First-principles data

Crystal  Space group  Theory  Lowest optical phonon at the zone centre (negative if imaginary) [cm⁻¹]
Au5NiP  P4/mmm  PET-OMat-S (machine-learned potential)  44.26
Hf2S3Te  P3m1  rev-vdW-DF2  34.25